Q: What does PBE give for Cr5S7Cl in R3m?
A: The magnetic moment is 0.00 μB per formula unit.

Q: What does r2SCAN+rVV10 give for Nb2SbO6F in Imma?
A: The magnetic moment is 0.00 μB per formula unit.

Task: estimate the r²SCAN result for NaAlS2 in I-42d.
Answer: magnetic moment 0.00 μB per formula unit

Q: What does HSE06 give for SrCa7Ge16O40 in C2?
A: The magnetic moment is 0.00 μB per formula unit.